Compound  Symmetry  Functional  Result
orthorhombic BiTaW₂O₁₀  Amm2  r²SCAN  unit-cell volume (Z = 2) 378.3 Å³; volume per atom 13.51 Å³
rhombohedral GeSi₂N₄  R3m  PET-OMat-S (machine-learned potential)  unit cell volume (hexagonal axes) 378.0 Å³; number of atoms in the cell 42; volume per atom 9.000 Å³
Nb2InB2  P4/mbm  r²SCAN  unit cell volume 131.6 Å³; number of formula units Z 2
tetragonal CsKTl₂Cl₈  I4̄  r²SCAN+rVV10  unit cell volume 776.4 Å³; number of formula units Z 2
monoclinic PtPdNi₂Si₃Ge  Pm  GGA-PBEsol  cell volume 108.9 Å³; number of formula units Z 1
orthorhombic MoCrRuB₂  Pnnm  GGA-PBE  unit cell volume 208.2 Å³; number of atoms in the cell 20
rhombohedral Cu₃VTe₃Se  R3m  r²SCAN  unit cell volume (hexagonal axes) 594.0 Å³; number of formula units Z 3
orthorhombic Ca₂PtAu  Amm2  r²SCAN  cell volume V 191.4 Å³; number of formula units Z 2; volume per atom 23.93 Å³
tetragonal CoPtCu  I4mm  EAM (force field)  volume of the conventional unit cell 73.53 Å³; number of formula units Z 2; volume per atom 12.25 Å³
hexagonal V₄SiSnC₂  P6̄m2  r²SCAN  unit cell volume (8 atoms) 98.08 Å³
IrLiIn2  Fm-3m  r²SCAN  volume of the conventional unit cell (Z = 4) 272.0 Å³; volume per atom 17.00 Å³
Mo3Ge4Si2  I4/mmm  r²SCAN  unit cell volume (18 atoms) 260.5 Å³